{"compound": "MgZnSe2", "space_group": "P-4m2", "method": "r2SCAN", "VBM shift per unit temperature at 300 K excluding lattice expansion [meV/K]": 0.32, "shift of the valence band top due to zero-point vibrations in a fixed cell [meV]": 62, "phonon-induced shift of the valence band top at T = 300 K in a fixed cell [meV]": 130}
{"compound": "Ba2PdHfO6", "space_group": "Fm-3m", "method": "r2SCAN", "VBM shift per unit temperature at 300 K excluding lattice expansion [meV/K]": 0.23, "shift of the valence band top due to zero-point vibrations in a fixed cell [meV]": 182, "phonon-induced shift of the valence band top at T = 300 K in a fixed cell [meV]": 223}
{"compound": "Zr3GeO8", "space_group": "I-42m", "method": "r2SCAN", "fixed-lattice dE_CBM/dT at 300 K [meV/K]": -0.35, "zero-point renormalization of the conduction band minimum at fixed lattice parameters [meV]": -246, "conduction band edge shift at 300 K (fixed lattice) [meV]": -299}
{"compound": "β-SiB3", "method": "r2SCAN", "VBM shift per unit temperature at 300 K excluding lattice expansion [meV/K]": 0.16, "shift of the valence band top due to zero-point vibrations in a fixed cell [meV]": 154, "phonon-induced shift of the valence band top at T = 300 K in a fixed cell [meV]": 173}
{"compound": "Ga3AlP4", "space_group": "P-43m", "method": "r2SCAN", "VBM shift per unit temperature at 300 K excluding lattice expansion [meV/K]": 0.15, "shift of the valence band top due to zero-point vibrations in a fixed cell [meV]": 37, "phonon-induced shift of the valence band top at T = 300 K in a fixed cell [meV]": 64}
{"compound": "2H-CuScO2", "space_group": "P63/mmc", "method": "r2SCAN", "VBM shift per unit temperature at 300 K excluding lattice expansion [meV/K]": 0.08, "shift of the valence band top due to zero-point vibrations in a fixed cell [meV]": 164, "phonon-induced shift of the valence band top at T = 300 K in a fixed cell [meV]": 179}
{"compound": "MgB4", "space_group": "Pnma", "method": "r2SCAN", "fixed-lattice dE_CBM/dT at 300 K [meV/K]": -0.16, "zero-point renormalization of the conduction band minimum at fixed lattice parameters [meV]": -84, "conduction band edge shift at 300 K (fixed lattice) [meV]": -111}